DFT results

NbTeF2 [P2/m] by r²SCAN+rVV10 -> formation energy -2.1 eV per atom
aluminum boron zirconium oxynitride glass (B/(Al+B+Zr) = 0.25, Zr/(Al+B+Zr) = 0.05, N/(N+O) = 0.23) by r²SCAN+rVV10 (remark: a learned potential made the glass) -> mean Z*_Al 2.77 e, mean Z*_B 2.06 e, mean Z*_N -2.15 e, mean Z*_O -1.90 e, mean Z*_Zr 4.55 e